Mg2Ca [P6_3/mmc, #194] was studied in DFT-HSE06, where its cell volume (12 atoms) equals 342.1 Å³ and its volume per atom equals 28.51 Å³.

Si2GeC [P-4m2] was studied in GFN1-xTB (tight binding), where its cell volume equals 65.23 Å³ and its number of atoms in the cell equals 4.

Ta3Ru2HfO12 [Cmm2, #35] was studied in DFT-r2SCAN, where its cell volume (36 atoms) equals 418.7 Å³.

Sn2Pd4MgSr [R-3m, #166] was studied in MACE-MPA-0 (machine-learned potential), where its cell volume (hexagonal axes, Z = 3) equals 493.6 Å³ and its volume per atom equals 20.57 Å³.